{"formula": "Cs4ZrTe3Se", "sg": "R3c", "xc": "HSE06", "theoretical band gap [eV]": 3.2}
{"formula": "ZnSnF6 (zinc hexafluorostannate)", "sg": "Fm-3m", "xc": "PBEsol, of the electrons alone", "refractive index": 1.492, "birefringence": 0.000}